First-principles data

CuCoCrF6 (P-31c) / r2SCAN+U / E_above_hull 111 meV atom⁻¹ / crystal density 4.48 g/cm³
ZnCuCsTe₂ (Cmme, No. 67) / r2SCAN+rVV10 / E_above_hull 78 meV atom⁻¹ / cohesive energy (E_coh) 2.93 eV atom⁻¹ / crystal density 5.31 g/cm³ / DFT+SOC formation energy -0.605 eV atom⁻¹
Tl2ReBr6 (Fm-3m) / r2SCAN+rVV10 / E_above_hull 0.0 meV atom⁻¹ / cohesive energy (E_coh) 3.12 eV atom⁻¹ / crystal density 6.65 g/cm³ / DFT+SOC formation energy -0.672 eV atom⁻¹
silica (SiO₂) (C222, No. 21) / DFT-r2SCAN / E_above_hull 13 meV atom⁻¹ / cohesive energy (E_coh) 6.46 eV atom⁻¹ / crystal density 1.91 g/cm³; vs measured: SiO2 (phase not stated): cohesive energy 424 kcal/mol; SiO2 (tridymite, orthorhombic): density 2.27 g/cm³
Sn₂PtFeTa₂ (I4̄2d, No. 122) / DFT-r2SCAN / E_above_hull 9 meV atom⁻¹ / cohesive energy (E_coh) 5.77 eV atom⁻¹ / crystal density 12.52 g/cm³ / DFT+SOC formation energy -0.311 eV atom⁻¹
Tc₂AgNaO₈ (P3̄m1, No. 164) / DFT-r2SCAN / E_above_hull 40 meV atom⁻¹ / cohesive energy (E_coh) 4.73 eV atom⁻¹ / crystal density 3.76 g/cm³
CuYCaSe₂S (Cmcm, No. 63) / DFT-r2SCAN / E_above_hull 1 meV atom⁻¹ / cohesive energy (E_coh) 4.81 eV atom⁻¹ / crystal density 4.79 g/cm³
AlMnF₅ (C2/c, No. 15) / r2SCAN+U / E_above_hull 13 meV atom⁻¹ / crystal density 3.50 g/cm³; vs measured: AlMnF5 (Ama2): density 3.52 g/cm³ (pycnometry)
Mo₂PaZnO₈ (I4̄, No. 82) / r2SCAN+U / E_above_hull 136 meV atom⁻¹ / crystal density 7.54 g/cm³ / DFT+SOC formation energy -2.414 eV atom⁻¹
AcHF4 (Cmcm) / DFT-r2SCAN / E_above_hull 67 meV atom⁻¹ / cohesive energy (E_coh) 5.12 eV atom⁻¹ / crystal density 5.25 g/cm³ / DFT+SOC formation energy -3.551 eV atom⁻¹
ReTl₂Cl₆ (Fm3̄m, No. 225) / r2SCAN+rVV10 / E_above_hull 0.0 meV atom⁻¹ / cohesive energy (E_coh) 3.45 eV atom⁻¹ / crystal density 5.81 g/cm³ / DFT+SOC formation energy -1.109 eV atom⁻¹
YKCs₂Cl₆ (P2₁/c, No. 14) / r2SCAN+rVV10 / E_above_hull 2 meV atom⁻¹ / cohesive energy (E_coh) 4.02 eV atom⁻¹ / crystal density 2.99 g/cm³
C₅H₈N₆O (P1̄, No. 2) / r2SCAN+rVV10 / E_above_hull 79 meV atom⁻¹ / cohesive energy (E_coh) 4.71 eV atom⁻¹ / crystal density 1.64 g/cm³
K3CrS3 (C2/m) / r2SCAN+rVV10 / E_above_hull 49 meV atom⁻¹ / cohesive energy (E_coh) 3.48 eV atom⁻¹ / crystal density 2.27 g/cm³
indium sulfide (In₂S₃) (R3̄c, No. 167) / DFT-r2SCAN / E_above_hull 21 meV atom⁻¹ / cohesive energy (E_coh) 3.48 eV atom⁻¹ / crystal density 4.85 g/cm³; vs measured: In2S3 (I41/amd): cohesive energy 3.45 eV per atom (heats of formation); In2S3 (β, I41/amd): density 4.61 g/cm³
K2SnHCl5 (Cmc21) / r2SCAN+rVV10 / E_above_hull 64 meV atom⁻¹ / cohesive energy (E_coh) 3.13 eV atom⁻¹ / crystal density 2.68 g/cm³ / DFT+SOC formation energy -1.548 eV atom⁻¹